Crystal, Space group, Functional, Remark, Result
RhSn, P213, DFT (r2SCAN), -, mean Bader effective charge QB of Rh -0.63 e; mean Bader effective charge QB of Sn 0.63 e
GeSi₉, "I-4, No. 82", DFT (PBEsol), doubtful, CBM effective mass 0.26 m_e